First-principles data

* Ba(SCN)2 (barium thiocyanate) [C2/m, monoclinic]: a learned potential, harmonic, on a structure that the potential relaxed and DFT didn't upper-to-lower edge frequency ratio of the lowest phonon band gap (machine-learning potential, 1 if no gap) 2.17, MLIP zero-point energy E_ZPE 81.8 meV per atom, vibrational entropy at 298 K from a machine-learning potential 198.1 J/(mol K)
* Al3GaSb4 [P-43m, cubic]: PET-OMAD-S (machine-learned potential) isotropically averaged linear thermal expansion coefficient (TEC) at 300 K 4.161 ppm/K, Grüneisen γ(300 K) 0.467, isobaric heat capacity C_p at T = 300 K 184.40 J/(mol K), S(298.15 K) 273.68 J/(mol K)
* InGa2AlP4 [P-42m, tetragonal]: PET-OMAD-S (machine-learned potential) lowest optical phonon frequency at Γ (imaginary shown as negative) 69.79 cm-1, isotropically averaged linear thermal expansion coefficient (TEC) at 300 K 4.027 ppm/K, Grüneisen γ(300 K) 0.541, isobaric heat capacity C_p at T = 300 K 175.36 J/(mol K), S(298.15 K) 219.92 J/(mol K)
* LiAuF4 (lithium tetrafluoroaurate) [C2/c, monoclinic], element: Au: r2SCAN, harmonic upper bound over lower bound of the lowest forbidden phonon frequency range (DFT-r2SCAN, 1 if there is none) 1.2, zero-point energy E_ZP from r2SCAN phonons 52.3 meV per atom, r2SCAN phonon entropy S_ph(298 K) 157.8 J/(mol K), r2SCAN Au-projected mean phonon frequency ⟨ω⟩ 146 cm-1, r²SCAN average force constant of gold 582 N/m, r2SCAN rms vibrational amplitude of Au per Cartesian direction at 0 K 0.0347 Å
* fcc palladium hydride (PdH): PBEsol, harmonic ratio of upper to lower edge frequency of the lowest phonon band gap (PBEsol, 1 if no gap) 1, zero-point vibrational energy calculated with PBEsol 44.5 meV per atom, vibrational entropy at 298 K (PBEsol) 56.4 J/(mol K), isochoric heat capacity at T = 298 K from harmonic lattice dynamics (DFT-PBEsol) 43.6 J/(mol K)
* rock-salt KCl [Fm-3m]: DFT-LDA isotropically averaged linear thermal expansion coefficient (TEC) at 300 K 29.80 ppm/K, Grüneisen γ(300 K) 1.533, isobaric heat capacity C_p at T = 300 K 50.20 J/(mol K), S(298.15 K) 78.08 J/(mol K); vs experiment: linear thermal expansion coefficient = 38 10⁻⁶/K (from volume expansion, one third of beta), Grüneisen parameter = 1.54 (298 K, from expansion), heat capacity = 51.3 J/(mol K) (298 K), standard entropy = 82.59 J/(mol K) (298.15 K)
* MoNi2B [Cmcm, orthorhombic]: a learned potential, quasi-harmonic to first order, at constant pressure, on a structure that the potential relaxed and DFT didn't molar heat capacity C_p at 300 K using a machine-learning force field 85.6 J/(mol K)
* BaPd2P4 [I4/mmm, tetragonal]: PBEsol, quasi-harmonic to first order, at constant pressure, with the electrons' part, if any isobaric heat capacity C_p at 300 K (PBEsol) 160.3 J/(mol K)